{"formula": "K3Cr2P3S12", "sg": "P21/c", "xc": "r2SCAN0", "remark": "it relaxed far from the starting structure; in its own antiferromagnetic order", "net moment m per formula unit [μB]": 0.00}
{"formula": "Cr2F5", "sg": "C2/c", "xc": "r2SCAN+rVV10", "net moment m per formula unit [μB]": 0.00}
{"formula": "LaPt", "sg": "P6_3/mmc", "xc": "PBEsol", "net moment m per formula unit [μB]": 0.00}
{"formula": "Ti2Ga5Ge", "sg": "P4/mmm", "xc": "r2SCAN", "net moment m per formula unit [μB]": 0.00}